DFT results

| Compound | Symmetry | Case | Method | Remark | Result |
|---|---|---|---|---|---|
| Ag5NiBr8 | Immm | - | r²SCAN+U+rVV10 | - | nickel electric field gradient (V_zz) 1.49 ×10²¹ V/m²; EFG asymmetry parameter η at the Ni site 0.13; magnitude of e²qQ/h at the Ni site 5.84 MHz; Ni NQR frequency ν_NQR (highest line) 2.93 MHz |
| LaLuNb2O8 | I-4 | - | HSE06+BSE | doubtful | electron–hole binding energy of the lowest direct excitonic state 0.879 eV; energy of the lowest optically active exciton 5.047 eV; n(589 nm) with excitonic effects 2.195 |
| YLuAl2O6 | R-3 | - | DFT (PBEsol) | - | lowest ω_opt(Γ) (< 0 if imaginary) 103.8 cm-1; average ε_∞ 3.602; polarization-averaged long-wavelength refractive index 1.898; optical birefringence (extraordinary minus ordinary) 0.001 |
| sinoite (Si2ON2) | - | arsenic at the silicon position, Δμ at the growth limit of lowest defect ΔH_f | r²SCAN with HSE06 band edges | further charges may be stable | E_form at the VBM (q = +1) 1.10 eV; E_form at the VBM (q = 0) 4.80 eV; E_form at the VBM (q = -1) 8.33 eV; E_form at the VBM (q = -2) 14.24 eV; E_form at the VBM (q = -3) 19.59 eV |